DFT results

Ca$_2$Cu$_3$Ge$_2$ [C2/m] by r²SCAN → (ρλ)_max (worst transport axis) 39.5 ×10⁻¹⁶ Ω m²
InAlSe$_2$Te [Cm] by r²SCAN+rVV10 → density of states N(E) averaged over approximately E$_F$ ± 0.2 eV 0.046 states/eV per atom
P63/mmc Ti(0001) on I4/mmm Ba4As2O(101), fit 3 by r²SCAN+rVV10 → shortest nearest-neighbor distance across the interface 1.83 angstrom, interface dipole Δ 2.97 eV
FeCo$_3$Pt$_3$ [Cm] by HSE06 → computed band gap 0.00 eV
InAl$_3$N$_2$As$_2$ [Cmm2], in the InGa$_3$N$_2$As$_2$ lattice by PBEsol → avg. NN distance r$_{NN}$ 2.134 angstrom, average distance from the Al site to its 2 nearest neighbors 1.993 angstrom
monoclinic BaBiO3 [C2/m] by r²SCAN with HSE06 band edges → p-type doping limit above the VBM 0.45 eV
Ca$_2$La$_3$Bi$_3$ [P6$_3$/mcm] by r²SCAN+rVV10 → computed band gap with SOC 0.00 eV
glassy Ga$_{17}$Se$_{83}$ by r²SCAN+rVV10 → density ρ 4.444 g/cm^3, E 17.995 GPa, mean coordination 2.479, average bond length 2.397 angstrom, ΔE$_f$ -0.187 eV atom⁻¹